{"compound": "TiMoCo", "space_group": "Ima2", "method": "PBEsol", "volume of the unit cell [Å³]": 164.6, "number of formula units Z": 4, "volume per atom [Å³]": 13.72}
{"compound": "MoNi9As2", "space_group": "P4/mmm", "method": "PBEsol", "unit cell volume [Å³]": 135.4, "number of formula units Z": 1}
{"compound": "GaPSe2S2", "space_group": "C2", "method": "HSE06+D3", "unit cell volume (Z = 2) [Å³]": 274.7, "volume per atom [Å³]": 22.89}
{"compound": "vacancy-ordered double perovskite Cs2PbCl6", "method": "MACE-MPA-0 (machine-learned potential)", "unit cell volume [Å³]": 1311, "number of formula units Z": 4}
{"compound": "HgZrTeO6", "space_group": "P312, no. 149", "method": "r²SCAN", "unit cell volume (Z = 1) [Å³]": 122.3}
{"compound": "Cs2RbMg3H9", "space_group": "R-3m, no. 166", "method": "HSEsol", "unit-cell volume (hexagonal axes) [Å³]": 700.0, "number of formula units Z": 3}
{"compound": "Rb2CdThSe4", "space_group": "P2/m", "method": "PET-OMat-S (machine-learned potential)", "cell volume [Å³]": 258.8, "number of formula units Z": 1}
{"compound": "GaAl2N3", "space_group": "Cc, no. 9", "method": "r²SCAN", "volume of the conventional unit cell (24 atoms) [Å³]": 257.7}
{"compound": "PbSn2Mg2Te5", "space_group": "I4mm", "method": "r²SCAN", "volume of the unit cell (20 atoms) [Å³]": 615.5}
{"compound": "AgCd3O4", "space_group": "Pm-3m, no. 221", "method": "r²SCAN", "unit cell volume (8 atoms) [Å³]": 102.8}
{"compound": "NbAl6", "space_group": "C2/m, no. 12", "method": "PET-OMAD-S (machine-learned potential)", "unit cell volume [Å³]": 229.3, "number of atoms in the cell": 14}
{"compound": "SbAsTeSeS", "space_group": "P2_1/c, no. 14", "method": "HSE06+D3", "cell volume (Z = 4) [Å³]": 515.8}
{"compound": "K2US4", "space_group": "I4/mmm, no. 139", "method": "r²SCAN", "volume of the unit cell [Å³]": 422.1, "number of formula units Z": 2}
{"compound": "ErCl3", "space_group": "C2/m, no. 12", "method": "MACE-MPA-0 (a learned potential that was trained on PBE), at its own relaxed structure and not DFT's", "volume of the conventional unit cell [Å³]": 561.9, "number of atoms in the cell": 16, "volume per atom [Å³]": 35.12}
{"compound": "HgZn4Te5", "space_group": "R3m, no. 160", "method": "Stillinger-Weber (force field)", "volume of the conventional unit cell (hexagonal axes, 30 atoms) [Å³]": 881.2}
{"compound": "CaGe2", "space_group": "P63mc", "method": "PBEsol", "unit-cell volume (6 atoms) [Å³]": 138.7, "volume per atom [Å³]": 23.11}